{"compound": "Rb3CrF7", "space_group": "P4/mbm", "method": "r²SCAN+U and HSE06", "frequency of the highest polar LO mode [cm^-1]": 685}
{"compound": "Sr₂CrMoO₆ (strontium chromium molybdenum oxide)", "space_group": "C2/m, No. 12", "method": "r²SCAN+U", "dω/dP of the highest-frequency phonon [cm-1/GPa]": 5.4, "mode Grüneisen parameter of the highest-frequency phonon": 1.17, "min. Grüneisen γ (modes ≥ 50 cm-1)": 0.31, "incompressibility [GPa]": 178}
{"compound": "SrLaCuTe₂S", "space_group": "Cmcm, No. 63", "method": "r²SCAN + SOC", "remark": "The undoped crystal's own electrons and holes change the coefficient by 10 μV/K or more up to 10¹⁸ per cm³ at 900 K, and the second set's often at heavier doping and lower temperature too. Those values hang on the gap, and on giving electrons and holes the same relaxation time. r2SCAN usually makes a gap too narrow. HSE06 gives these bands a gap of 1.07 eV", "undoped electrical conductivity over relaxation time at 600 K [×10¹⁸ per Ω m s]": 0.0011, "undoped electrical conductivity over relaxation time at 900 K [×10¹⁸ per Ω m s]": 0.032}
{"compound": "CdIrF6", "space_group": "R-3", "method": "r²SCAN", "magnetic moment [μ_B/atom]": 0.1}
{"compound": "YNi2B2", "space_group": "C2/c", "system": "(11-1) surface, ending in Y over Ni", "method": "r²SCAN", "mean of the two principal surface stresses (tension positive) [N/m]": 1.6}
{"compound": "Y₆ZnIn₂ intermetallic", "space_group": "P6̄2m, No. 189", "method": "r²SCAN", "log-log slope of magnetic moment versus volume": 0.10, "bulk modulus [GPa]": 55.4}
{"compound": "IrPtNi₄Al₆ intermetallic", "space_group": "P1, No. 1", "method": "LDA", "DOS within ~0.4 eV of E_F [states/eV per atom]": 0.384}
{"compound": "Mn3NbO8", "space_group": "Cc", "method": "r²SCAN+U", "energy above hull (E_hull) [meV per atom]": 82, "calculated density [g/cm3]": 4.77}
{"compound": "Sr₃FeRhO₆ (strontium iron rhodium oxide)", "space_group": "R3̄c, No. 167", "method": "r²SCAN+U", "saturation magnetisation μ_0M_s [T]": 0.40}
{"compound": "ZnInGaSe₂S₂", "space_group": "P1, No. 1", "method": "r²SCAN", "remark": "signs depend on the cell's orientation", "electro-optical coefficient r61 [pm/V]": 0.20, "electro-optical coefficient r33 [pm/V]": 0.17, "electro-optical coefficient r31 [pm/V]": -0.17, "electro-optical coefficient r42 [pm/V]": -0.15, "electro-optical coefficient r23 [pm/V]": -0.12, "electro-optical coefficient r62 [pm/V]": 0.04}
{"compound": "HgBeS₂ (mercury beryllium sulfide)", "space_group": "Pna2₁, No. 33", "system": "(100) facet, S-terminated, with Hg beneath, from the bulk band edges", "method": "r²SCAN", "surface electron affinity [eV]": 4.2}
{"compound": "PbPtS3", "space_group": "Pnma", "method": "r²SCAN+rVV10", "calculated density [g/cm3]": 8.00, "cohesive energy per atom [eV/atom]": 4.20}
{"compound": "Fe₂Mo intermetallic", "space_group": "P6₃/mmc, No. 194", "system": "(112̄0) in-plane biaxial strain of +0.75%", "method": "MACE-MPA-0 (machine-learned potential)", "V/N [Å³/atom]": 12}
{"compound": "ordered BaTe₀.₇₅S₀.₂₅", "space_group": "P2/c, No. 13", "method": "r²SCAN+rVV10", "m_e* (DOS) [m_0]": 0.88, "effective DOS N_c (T = 300 K) [cm^-3]": 2.1e+19, "gap to the next-higher conduction band [eV]": 0.00, "m_h* [m_0]": 0.80, "hole density-of-states effective mass [m_0]": 0.99, "valence band effective density of states N_v at 300 K [cm^-3]": 2.5e+19}
{"compound": "Sc₃S₄ (scandium sulfide)", "space_group": "Pm3̄m, No. 221", "method": "r²SCAN", "magnetic moment [μ_B/atom]": 0.0}
{"compound": "MgTiRhTl", "space_group": "F-43m", "method": "GGA-PBEsol", "remark": "doubtful", "ε_s": 45}
{"compound": "RbPuF₄ (rubidium plutonium fluoride)", "space_group": "Pnma, No. 62", "method": "r²SCAN", "energy above hull (E_hull) [meV per atom]": 0.0, "cohesive energy per atom [eV/atom]": 5.03, "calculated density [g/cm3]": 6.91, "formation enthalpy with spin-orbit coupling [eV/atom]": -3.764}
{"compound": "interface of Si₀.₀₆₂₅Ge₀.₉₃₇₅ with Si₀.₆₂₅Ge₀.₃₇₅ on a (001) Si₀.₃₇₅Ge₀.₆₂₅ substrate", "method": "HSE06 + SOC", "conduction-band offset (second layer minus the first layer) [eV]": -0.398, "valence-band offset (first layer minus the second layer) [eV]": 0.478, "theoretical E_g(first layer) [eV]": 0.769, "theoretical E_g(second layer) [eV]": 0.849}
{"compound": "Rh2CdIn", "space_group": "P4/mmm", "method": "HSE03", "min. optical phonon freq. at Γ (imag. as negative) [cm^-1]": 129.9}
{"compound": "ZnWN₂ (zinc tungsten nitride)", "space_group": "P6₃/mmc, No. 194", "system": "positive charge carriers (holes)", "method": "HSE06 + SOC", "thermoelectric power at 300 K and a carrier density of 1e+18 cm⁻³ [uV/K]": 422, "thermoelectric power at 300 K and a carrier density of 1e+19 cm⁻³ [uV/K]": 229, "thermoelectric power at 300 K and a carrier density of 1e+20 cm⁻³ [uV/K]": 80}
{"compound": "Zr3TiZn4", "space_group": "P4/mmm", "method": "r²SCAN", "plasma energy [eV]": 1.60, "rms band velocity at the Fermi level [×10⁵ m/s]": 3.10, "figure of merit ρ_0λ [×10⁻¹⁶ Ω m²]": 62.5, "ω_p,min [eV]": 1.36, "highest plasma frequency ω_p in any direction [eV]": 1.71, "resistivity–mean free path product along the best axis [×10⁻¹⁶ Ω m²]": 56.1}
{"compound": "nevskite (BiSe)", "space_group": "P-3m1", "method": "r²SCAN+rVV10", "average phonon frequency of the Bi atoms [cm^-1]": 73, "average phonon frequency of the Se atoms [cm^-1]": 117}
{"compound": "c-BN(110)/TaPd₂ interface", "method": "r²SCAN with HSE06 band edges", "remark": "this method failed its lab check", "barrier height Φ_Bn [eV]": 2.99, "barrier height Φ_Bp [eV]": 2.79}
{"compound": "CrMoF6", "space_group": "R-3", "system": "(01-12) surface, ending in F over 2 F", "method": "r²SCAN+U", "surface energy per unit area [J/m2]": 0.9}
{"compound": "HfNbCAs", "space_group": "P6̄m2, No. 187", "method": "r²SCAN", "Hf 5d PDOS at E_F (states/eV/Hf atom)": 0.19, "Nb 4d PDOS at E_F (states/eV/Nb atom)": 0.50, "C 2p PDOS at E_F (states/eV/C atom)": 0.034, "As 4s PDOS at E_F (states/eV/As atom)": 0.009, "As 4p PDOS at E_F (states/eV/As atom)": 0.046}
{"compound": "Mg₃Se₂S", "space_group": "Cc, No. 9", "system": "missing S atom", "method": "r²SCAN+rVV10 with HSE06 band edges", "number of unpaired electrons in the +2 charge state": 0.00, "number of unpaired electrons in the +1 charge state": 1, "number of unpaired electrons in the 0 charge state": 0.00}
{"compound": "Na2Pb3ZrTe6", "space_group": "C2/m", "method": "r²SCAN+rVV10", "energy above hull (E_hull) [meV per atom]": 25, "cohesive energy per atom [eV/atom]": 3.50, "calculated density [g/cm3]": 6.62, "formation enthalpy with spin-orbit coupling [eV/atom]": -0.734}
{"compound": "Cs₄AuSb (cesium gold antimonide)", "space_group": "C2/c, No. 15", "method": "r²SCAN", "5p orbital population per Sb atom (occupied states)": 4.7, "centroid of the occupied Sb 5p PDOS (E_VBM = 0) [eV]": -0.29}
{"compound": "Ca3AlBi3", "space_group": "Cmce", "method": "r²SCAN+rVV10", "theoretical band gap [eV]": 0.5}
{"compound": "RaGaSiH", "space_group": "P3m1, No. 156", "method": "HSE", "theoretical band gap [eV]": 1.1}
{"compound": "MgZnCd2Te4", "space_group": "Cm", "system": "+3% biaxial strain in the (010) plane, other dimensions held", "method": "GGA-PBEsol", "total energy per atom referenced to zero strain [meV per atom]": 16.36, "average in-plane normal stress (+ tensile, − compressive) [GPa]": 2.539}
{"compound": "Mg₄In₃Ga₂ intermetallic", "space_group": "C2/m, No. 12", "method": "r²SCAN", "absorptive part of the interband relative permittivity at 0.5 eV": 107, "absorptive part of the interband relative permittivity at 0.75 eV": 90, "absorptive part of the interband relative permittivity at 1 eV": 63, "absorptive part of the interband relative permittivity at 1.25 eV": 51, "absorptive part of the interband relative permittivity at 1.5 eV": 38, "absorptive part of the interband relative permittivity at 2 eV": 29}